First-principles data

Co1 Ga2 O4 (P4122) by r²SCAN+U → formation energy -1.94 eV/atom
Ir7 Sn1 (Fm-3m) by HSE06 → formation energy -0.02 eV/atom
Mg6Pd2Ag (P-3m1) by r2SCAN → shear modulus 25.0 GPa, Young's modulus 66.7 GPa, Poisson ratio 0.34, density 4.79 g/cm³, hydrostatic bulk modulus 67.9 GPa, universal anisotropy index 3.7
Al1 B1 Ca1 O4 (Ccc2), interstitial H (H_{i}), Δμ at the growth limit of lowest defect ΔH_f by r²SCAN with HSE06 band edges → formation energy with Fermi level at valence band top (charge +1) -1.97 eV, formation energy with Fermi level at valence band top (charge 0) 3.36 eV, formation energy with Fermi level at valence band top (charge -1) 6.79 eV
BaAg2CrS4 (I222) by r²SCAN + spin-orbit coupling → orbital moments (spins along c, Ag) 0.005 μB, orbital moments (spins along c, Cr) -0.022 μB, orbital moments (spins along a, Ag) 0.002 μB, orbital moments (spins along a, Cr) -0.019 μB
Au1 Ge3 La1 (I4mm) by r2SCAN → formation energy -0.48 eV/atom
Cs1 S3 Sb1 Sn1 (P21/m) by r²SCAN+rVV10 → band centre from the valence band top (filled shells, Sb 5s) -8.39 eV, electrons per atom (filled shells, Sb 5p) 2.5, electrons per atom (filled shells, S 3p) 4.7, band centre from the valence band top (filled shells, S 3p) -2.31 eV
CsCl-type CsBr by optB86b-vdW → isotropic shear modulus 10.6 GPa, isotropic Young's modulus 26.4 GPa, isotropic Poisson's ratio 0.241, elastic constant C11 32.3 GPa, elastic constant C12 9.3 GPa, elastic constant C13 9.3 GPa; vs experiment: shear modulus 8.8 GPa, Young's modulus 22.3 GPa (polycrystal, 300 K, Hill average computed from single-crystal elastic constants), Poisson's ratio 0.263 (298 K, adiabatic, Hill average of single-crystal elastic constants, ultrasonic), C11 31 GPa (CsCl structure, single crystal, 298 K, adiabatic, ultrasonic), C12 8.4 GPa (CsCl structure, single crystal, 298 K, adiabatic, ultrasonic)
Ca2 O3 Zn1 (Cmc21), interstitial O (O_{i}) by r²SCAN with HSE06 band edges → unpaired electrons (charge +1) 1, unpaired electrons (charge 0) 0.00, unpaired electrons (charge -1) 1, unpaired electrons (charge -2) 0.00
Ba1 F6 K1 Sc1 (P-31c) by HSE06 → calculated least direct gap 8.81 eV, calculated band gap with spin-orbit coupling 8.81 eV
Al3 Ca1 O16 Si5 Tl1 (P-1) by HSE06 → calculated band gap 5.80 eV
H4 N1 O7 P2 Yb1 (P21/c) by r²SCAN shifted to the HSE06 gap → onset of direct absorption at 1 per μm 4.96 eV, calculated onset above band gap 0.01 eV, onset of direct absorption at 10 per μm 11.26 eV, direct absorption at 589 nm 0.00 per μm, efficiency of an ideal solar cell 0.5 μm thick by direct absorption 0.0 %